When Tb2CdTl3 [Cmmm] is calculated with r2SCAN (remark: 4f moments left out), the total spin moment is 0.00 μB per formula unit.